DFT results

r²SCAN run on amorphous Zr50Pt35P15 (remark: a learned potential made the glass; this method failed its lab check) finished: total thermal conductivity k (600 K) = 7.19 W/m-K
r²SCAN run on ZrCu metallic glass (atomic ratio Zr:Cu = 54:46) (remark: a learned potential made the glass; this method failed its lab check) finished: total thermal conductivity k (100 K) = 1.94 W/m-K, total thermal conductivity k (150 K) = 2.74 W/m-K, total thermal conductivity k (200 K) = 3.51 W/m-K, total thermal conductivity k (250 K) = 4.27 W/m-K, total thermal conductivity k (400 K) = 6.56 W/m-K, total thermal conductivity k (500 K) = 8.11 W/m-K